According to DFT (r2SCAN), Na2Li(NH2)3 (P42/m) has a bandgap pressure coefficient αP of 136 meV/GPa, a computed dE_g/d ln V of -3.84 eV, a computed direct-gap volume deformation potential aV of -3.66 eV and a bulk modulus of 28.3 GPa.